r2SCAN+rVV10 predicts that GeSi11C12(10-10) in P31m (against: water) has a depth of the valence band maximum below the vacuum level in semilocal DFT of 5.90 eV and a depth of the conduction band minimum below the vacuum level in semilocal DFT of 3.32 eV.

r2SCAN+rVV10 gives rutile zinc difluoride(110) a depth of the valence band maximum below the vacuum level in semilocal DFT of 8.95 eV and a depth of the conduction band minimum below the vacuum level in semilocal DFT of 4.73 eV.

r2SCAN+rVV10 gives LiMgPdSn-type TiFeCoAl(110) a depth of the valence band maximum below the vacuum level in semilocal DFT of 4.68 eV and a depth of the conduction band minimum below the vacuum level in semilocal DFT of 4.24 eV.

r2SCAN+rVV10 gives a (100) slab of RaTe (radium telluride) in Fm-3m (against: water) a depth of the valence band maximum below the vacuum level in semilocal DFT of 4.55 eV and a depth of the conduction band minimum below the vacuum level in semilocal DFT of 2.39 eV.